Simulation summary

Crystal  Symmetry  Case  Method  Remark  Result
Na2ZnSiS4  I-4  -  r²SCAN  -  min. optical phonon freq. at Γ (imag. as negative) 79.84 cm⁻¹; average high-frequency dielectric constant 4.099; n∞ (orientational average) 2.025; birefringence n∥ − n⊥ relative to the optic axis -0.005
gallium tin silicon oxide glass (Sn/(Ga+Sn+Si) = 0.34, Si/(Ga+Sn+Si) = 0.13)  -  -  r²SCAN with HSE06's shift  a learned potential made the glass  index of refraction (n) for 633 nm light 1.915
Sc-Mg-Al compound ScMgAl2  I4/mmm  (213) surface  r²SCAN+rVV10  -  E_surf 1.3 J m⁻²
BaSeF  C2/m  -  r²SCANh  -  computed E_gap 0.0 eV
Au(111)/Sr3BiN(100) junction, lattice match 3  -  -  r²SCAN+rVV10  -  shortest distance across the interface 2.09 Å; dipole-induced potential shift at the interface 2.97 eV
MgInCrO4 (magnesium indium chromium oxide)  P4_122  -  r²SCAN+U shifted to the HSE06 gap  -  long-wavelength index of refraction 1.96; optical dielectric constant 3.85; optical constant n at 589 nm 2.01; Δn (long-wavelength limit) 0.006; Δn at 589 nm 0.006; Abbe value 29
PdSn6Bi2  P31m  -  GGA-PBEsol  -  lattice parameter a 8.125 Å; cell parameter along the c axis 4.196 Å
AlGaN2(010) [wurtzite (10-10)] covered by Pt(100)  -  -  r²SCAN+rVV10 with HSE06 band edges  this method failed a lab check: a barrier's change between two metals on one substrate  φBn 2.65 eV; φBp 1.74 eV
Pd-Hg-Sn compound PdHgSn  F-43m  -  r²SCAN  -  E_form -0.2 eV per atom
Au4In3Ga  P2/c  -  r²SCAN  -  bare plasma frequency ωpl 6.95 eV; root-mean-square Fermi velocity 11.1 ×10⁵ m/s; ρ0 × λ 11.8 ×10⁻¹⁶ Ω m²; plasma frequency along the direction where it is lowest 6.70 eV; largest principal value of ωp 7.20 eV; ρλ along the most favorable axis 10.9 ×10⁻¹⁶ Ω m²
Ti3Co4Pt  R-3m  -  PET-OMat-S (machine-learned potential)  -  E_form -0.5 eV per atom
AgRu(PO4)2  C2/m  -  r²SCAN  -  4d-projected electron count per Ag site in the occupied bands 9.6; mean energy of the filled silver 4d states measured from the Fermi level -2.10 eV; 4d-projected electron count per Ru site in the occupied bands 5.7; mean energy of the filled ruthenium 4d states measured from the Fermi level -4.40 eV; 3p-projected electron count per P site in the occupied bands 1.0; mean energy of the filled phosphorus 3p states measured from the Fermi level -6.35 eV
Nd4Zr3TiO14 (neodymium zirconium titanium oxide)  R-3m  -  r²SCAN  -  in-plane (ab) hole effective mass 1.8 m_0; hole mass parallel to the c-axis 1.0 m_0
La3Mg3Ni2Zn  P-62m  -  GGA-PBEsol  -  total magnetic moment per atom 0.0 μB per atom
Ag on amorphous Al2O3  -  -  r²SCAN with HSE06 band edges  a learned potential made the glass; doubtful  φBp 4.26 eV
Sc-Pt compound Sc7Pt3  P6_3mc  -  r²SCAN  -  average partial charge on scandium by Bader partitioning 1.25 e; average partial charge on platinum by Bader partitioning -2.92 e
NaLi2CrCl6  C2/c  -  r²SCAN+U  -  electron effective mass me* along the a direction 7.7 m_0; b-axis electron effective mass 9.0 m_0
LaYIr2P2O2  P4mm  -  r²SCAN  -  bare plasma frequency ωpl 3.42 eV; root-mean-square Fermi velocity 5.54 ×10⁵ m/s; ρ0 × λ 23.5 ×10⁻¹⁶ Ω m²; plasma frequency along the direction where it is lowest 0.57 eV; largest principal value of ωp 4.17 eV; ρλ along the most favorable axis 15.9 ×10⁻¹⁶ Ω m²
Cd2RuF8  C2/m  -  r²SCAN  -  4d-projected electron count per Cd site in the occupied bands 9.9; occupied Cd 4d band centre relative to the VBM -7.26 eV; 4d-projected electron count per Ru site in the occupied bands 5.5; occupied Ru 4d band centre relative to the VBM -3.93 eV; 2p-projected electron count per F site in the occupied bands 5.6; occupied F 2p band centre relative to the VBM -4.55 eV
Hf3TiO8 (hafnium titanium oxide)  I-42m  valence-band holes  r²SCAN + SOC  -  maximum PF/τ at 300 K 21 ×10¹⁰ W/(m K² s); maximum PF/τ at 600 K 44 ×10¹⁰ W/(m K² s); maximum PF/τ at 900 K 51 ×10¹⁰ W/(m K² s)
La4Pd5Pt2  P2/m  -  r²SCAN  -  real part of the dielectric constant at a wavelength of 633 nm 5.7; imaginary part of the dielectric constant at a wavelength of 633 nm 14
RbNaAgSb  P21/m  -  r²SCAN+rVV10  -  5p-projected electron count per Sb site in the occupied bands 4.5; occupied Sb 5p band centre relative to the VBM -1.26 eV
Pd3Sc2S6 (palladium scandium sulfide)  Im-3m  -  HSE  -  computed E_gap 2.5 eV
SrYAgCl6 (strontium yttrium silver chloride)  P-31c  -  r²SCAN+rVV10  -  computed E_gap 4.3 eV